DFT results

crystal	symmetry	method	result
CoNiCu$_4$	P4/mmm	PBEsol	unit cell volume (6 atoms) 65.88 Å³
Zn$_2$WO$_5$	I4$_1$/amd	r2SCAN	unit-cell volume (Z = 4) 427.5 Å³; volume per atom 13.36 Å³
TeSbCl	P3m1	rev-vdW-DF2	unit cell volume (Z = 1) 93.08 Å³
Ge$_2$Ga$_2$Te$_5$	P-3m1	r2SCAN+rVV10	unit cell volume 242.4 Å³; number of atoms in the cell 9
In$_2$Al$_3$N$_5$	C2	r2SCAN	volume of the conventional unit cell 244.6 Å³; number of formula units Z 2
Nb$_2$TiWC$_4$	P3m1	HSEsol+SOC	cell volume 98.44 Å³; number of atoms in the cell 8
tetragonal TlInTe2	I4/mcm	r2SCAN+D4	conventional cell volume 539.8 Å³; number of formula units Z 4
AlBNSb	P-6m2	vdW-DF-C09	conventional cell volume 65.97 Å³; number of formula units Z 1
AlInCu	Ima2	PBEsol	volume of the conventional unit cell 202.3 Å³; number of formula units Z 4
Ba$_2$CaRuS$_6$	I4/m	PBEsol	conventional cell volume 461.1 Å³; number of atoms in the cell 20
TaS	P-6m2	MACE-MPA-0 (machine-learned potential)	cell volume V (2 atoms) 30.90 Å³
PHSF$_2$	P2$_1$/c	r2SCAN+rVV10	conventional cell volume 315.6 Å³; number of formula units Z 4
InTe	Fm-3m	r2SCAN	unit cell volume (Z = 4) 242.0 Å³
BiIn$_2$GaO$_6$	R3	r2SCAN	cell volume (hexagonal axes) 384.6 Å³; number of formula units Z 3
wurtzite AlN	-	MACE-MPA-0 (machine-learned potential)	conventional cell volume 42.71 Å³; number of atoms in the cell 4
SrLaAgSn	F-43m	r2SCAN	cell volume V 485.6 Å³; number of atoms in the cell 16; volume per atom 30.35 Å³